Computed values

With HSE12, we obtain for AgCo₃Mo₂ (P-6m2, hexagonal) (remark: another spin order may be lower) a total spin moment of 7.79 μB per formula unit.
With r2SCAN meta-GGA, we obtain for Sn₅O₆ (Cc, monoclinic) a total magnetic moment of 0.00 μB per formula unit.
Calculations on BiNi2AlO6 (Imma) with r2SCAN+U+rVV10 yield a total magnetic moment of 2.0 μB per formula unit.
With r2SCAN meta-GGA, we obtain for SmPt2Si2 (P4/nmm) (remark: 4f moments left out) a total magnetic moment of 0.00 μB/formula unit.
Calculations on V₄CaO₉ (P4/n, tetragonal) with PBE+U (remark: other calculations of this phase find no net moment) yield a net magnetic moment of 4.00 μB per formula unit.
Calculations on Ga₅VTi₆ (P2/m, monoclinic) with r2SCAN meta-GGA yield a net magnetisation per formula unit of 0.00 μ_B.
Calculations on GaCuZr₄ (I422, tetragonal) with r2SCAN meta-GGA yield a total magnetic moment per formula unit of 0.00 μB.
With HSEsol, we obtain for MnCa₂I₆ (P-31m, trigonal) (remark: another spin order may be lower) a net magnetic moment of 5.00 μB per formula unit.
With r2SCAN meta-GGA, we obtain for Nb₈SnSr₁₅O₂₄N₈ (Cm, monoclinic) a magnetic moment of 0.00 μB per formula unit.
With r2SCAN+rVV10, we obtain for In25Se24 (P-31m) a magnetic moment per formula unit of 0.00 μB.
Calculations on Pt₂Ta (Cmcm, orthorhombic) with revTPSS yield a net magnetisation per formula unit of 0.00 μ_B.
Calculations on Mn₃KO₆ (C2/m, monoclinic) with r2SCAN+U yield a magnetic moment of 0.00 μB per formula unit.
Calculations on Cs3AsTe3 (P213) with r2SCAN meta-GGA yield a total magnetization of 0.00 μB per formula unit.
Calculations on ScCuSeS (P3m1, trigonal) with r2SCAN meta-GGA yield a total magnetization of 0.00 μB per formula unit.
With r2SCAN+rVV10, we obtain for CsCu3ZnTe3 (R3m) a net magnetic moment of 0.00 μB/formula unit.
With r2SCAN+U, we obtain for NaSr2PuO6 (P21/c) a magnetic moment of 1.0 μB per formula unit.
Calculations on Si₂AsH (Pnma, orthorhombic) with r2SCAN+D4 yield a magnetic moment per formula unit of 0.00 μB.
Calculations on InZn₇Mg₂SbTeO₁₆ (C222₁, orthorhombic) with HSE06 hybrid DFT yield a total magnetic moment per formula unit of 0.00 μB.
With r2SCAN+rVV10, we obtain for PdCs₂Br₅ (P4/mmm, tetragonal) a magnetic moment per formula unit of 0.00 μB.
With r2SCAN meta-GGA, we obtain for Fe3Co2NiSi2 (R3m) a magnetic moment per formula unit of 11.51 μB.
Calculations on CoMo₃ (Pm-3n, cubic) with r2SCAN+rVV10 yield a magnetic moment of 2.16 μB/formula unit.
With r2SCAN meta-GGA, we obtain for NbSn2 (Fddd) a total spin moment per formula unit of 0.00 μB.
With RPBE, we obtain for hauerite (manganese disulphide) (Pa-3, cubic) (remark: in its own antiferromagnetic order) a net magnetic moment of 0.00 μB per formula unit.
Calculations on Ag₃Ni₄Ru (P1, triclinic) with HSE06 hybrid DFT (remark: another spin order may be lower) yield a net moment of 5.55 μB/formula unit.
With DFT (PBEsol), we obtain for Ni4GaSi7 (P-43m) a net moment of 0.00 μB/formula unit.
With r2SCAN+U, we obtain for Sr₂CoWO₆ (strontium cobalt tungstate) (P2₁/c, monoclinic) a net magnetic moment of 0.00 μB per formula unit.
With DFT-LDA, we obtain for In₂NiCo (P4/mmm, tetragonal) a magnetic moment of 0.47 μB/formula unit.
With r2SCAN+rVV10, we obtain for ZnCdK₂P₂ (Pmm2, orthorhombic) a net moment per formula unit of 0.00 μB.
Calculations on AgTmS₂ (I4₁md, tetragonal) with HSE06 hybrid DFT (remark: 4f moments left out) yield a total magnetization of 0.00 μB per formula unit.
With r2SCAN meta-GGA, we obtain for IrMnLiO₆ (P312, trigonal) (remark: doubtful; another spin order may be lower) a magnetic moment per formula unit of 1.00 μB.
Calculations on Y4ZrN4F2 (P-3m1) with r2SCAN+rVV10 yield a total magnetic moment of 0.00 μB per formula unit.
Calculations on CdRa₂O₃ (Immm, orthorhombic) with r2SCAN+rVV10 yield a net magnetic moment of 0.00 μB per formula unit.